Computed values

Task: estimate the r2SCAN meta-GGA result for AlGa2La3 [P4/mmm, tetragonal].
Answer: formation energy per atom -0.5 eV per atom